First-principles data

crystal	symmetry	system	method	remark	result
YMg3Ag	P21/m	-	r2SCAN meta-GGA	-	EFG V_zz (Y) -3.12 ×10²¹ V/m²; asymmetry parameter of the electric field gradient at Y 0.83; EFG V_zz (Ag) -4.59 ×10²¹ V/m²; asymmetry parameter of the electric field gradient at Ag 0.44
Ag5ZnIn	P4/mmm	-	r2SCAN meta-GGA	-	number of 4d electrons per silver atom in filled states 9.8; centroid of the occupied Ag 4d PDOS (E_F = 0) -5.02 eV; number of 3d electrons per zinc atom in filled states 10; centroid of the occupied Zn 3d PDOS (E_F = 0) -7.71 eV; number of 5s electrons per indium atom in filled states 1.5; centroid of the occupied In 5s PDOS (E_F = 0) -5.82 eV
ordered ScPt2Sn0.5Si0.5	Amm2	-	r2SCAN meta-GGA	-	E_f -1.03 eV per atom
B3PAsSb	Cm	uniaxial strain ∥ [100]: +0.8%	r2SCAN meta-GGA	-	frequency of the lowest Γ-point optical mode (negative values denote imaginary frequencies) 155.5 cm-1; lattice thermal conductivity (κ_xx + κ_yy + κ_zz)/3 at 300 K 145.6 W/(m·K); direction-averaged lattice contribution to the thermal conductivity at 300 K with every element isotopically pure 168.5 W/(m·K)
Na3As-type Na3Sb	-	-	r2SCAN with spin–orbit coupling	The undoped crystal's own electrons and holes change the coefficient by 10 μV/K or more up to 10¹⁸ per cm³ at 900 K, and the second set's often at heavier doping and lower temperature too. Those values hang on the gap, and on giving electrons and holes the same relaxation time. r2SCAN usually makes a gap too narrow. HSE06 gives these bands a gap of 0.85 eV	relaxation-time-normalized electrical conductivity of the undoped crystal parallel to the a axis at 600 K 0.0011 ×10¹⁸ per Ω m s; relaxation-time-normalized electrical conductivity of the undoped crystal parallel to the a axis at 900 K 0.032 ×10¹⁸ per Ω m s; ratio of c-axis electrical conductivity to relaxation time at 600 K without doping 0.0010 ×10¹⁸ per Ω m s; ratio of c-axis electrical conductivity to relaxation time at 900 K without doping 0.033 ×10¹⁸ per Ω m s
zircon-type ZrSiO4	-	F(i) diffusion, q=+1	RPA+ on r2SCAN's orbitals	At the highest saddle the closed shell isn't the lowest electronic state; this method missed its lab check	ΔE_m ([0 1 0] direction) 1.83 eV
NaLi2BeF6	C2/c	-	r2SCAN meta-GGA	-	E_f -2.89 eV per atom
La2Ni4BiAs3	P-4m2	-	r2SCAN meta-GGA	-	EFG V_zz (La) 3.69 ×10²¹ V/m²; asymmetry parameter of the electric field gradient at La 0.19; magnitude of the La quadrupole coupling constant 18.4 MHz; maximum lanthanum nuclear quadrupole resonance (NQR) frequency 3.93 MHz; EFG V_zz (Bi) -54.9 ×10²¹ V/m²; asymmetry parameter of the electric field gradient at Bi 0.00
LaNi2Sn	Pmma	-	r2SCAN meta-GGA	-	single-crystal elastic constant C11 132 GPa; single-crystal elastic constant C12 65.7 GPa; single-crystal elastic constant C13 42.9 GPa; single-crystal elastic constant C22 150 GPa; single-crystal elastic constant C23 48.1 GPa; single-crystal elastic constant C33 112 GPa
C7H13EuN2O12	P-1	-	r2SCAN+rVV10	-	ΔE_hull 113 meV per atom; atomization energy per atom 4.75 eV per atom; crystal density 2.47 g/cc
KCu2Sc3Se6	C2/m	-	r2SCAN meta-GGA	-	hole effective mass along the b axis 0.22 m0; hole effective mass along a direction 20° from [10−1] 0.83 m0; hole effective mass along a direction 10° from [101] 2.2 m0
MgBe4Se5	Cmc2_1	-	r2SCAN+rVV10	-	phononic thermal conductivity κ_ph parallel to the crystallographic a axis at 300 K from the BTE at the r2SCAN level 16.44 W/(m·K); κ_L along b at 300 K (r2SCAN, phonon BTE) 22.14 W/(m·K); κ_L along c at 300 K (r2SCAN-BTE) 25.39 W/(m·K); Λ at κ_cum/κ_L = 0.5 (r2SCAN phonon BTE, 300 K) 199.9 nm; r2SCAN-BTE orientationally averaged lattice thermal conductivity at 300 K in the isotopically pure limit 25.06 W/(m·K); four-phonon (4ph) share of scattering among the phonons responsible for heat transport at 300 K from the Peierls–Boltzmann equation in r2SCAN 6.6 %